Computed values

Formula; Space group; Method; Total magnetic moment [μB/formula unit]
tetragonal SrIr2Si2; No. 139; revTPSS; 0.00